First-principles data

Within r2SCAN, ScZrBi (No. 129) is found to have an energy above the convex hull of 4 meV atom⁻¹, an atomisation energy per atom of 4.58 eV/atom, a DOS at the Fermi level of 0.87 per eV per atom, a γ_band of 6.15 mJ/(mol K²), a theoretical density of 7.82 g/cm3 and an energy of formation including the spin-orbit interaction of -0.550 eV/atom.
Within r²SCAN+rVV10, Cs2Rb3KI6 (No. 12) is found to have a constant-volume heat capacity at 50 K of 230 J/(mol K), a constant-volume heat capacity at 100 K of 280 J/(mol K), a constant-volume heat capacity at 200 K of 294 J/(mol K), a constant-volume heat capacity at 298 K of 296 J/(mol K), a constant-volume heat capacity at 600 K of 299 J/(mol K) and a constant-volume heat capacity at 1000 K of 299 J/(mol K).
ZnScGaO4 (P4122) was studied in r²SCAN, quasi-harmonic to first order, at constant pressure, with the electrons' part, if any, where its constant-pressure heat capacity Cp at 300 K computed with the r2SCAN functional equals 135.8 J/(mol K).
Within r2SCAN, Mn2Ga9 (No. 14) is found to have an energy above the convex hull of 103 meV atom⁻¹, an atomisation energy per atom of 2.93 eV/atom, a DOS at the Fermi level of 0.32 per eV per atom, a γ_band of 8.1 mJ/(mol K²) and a theoretical density of 6.58 g/cm3.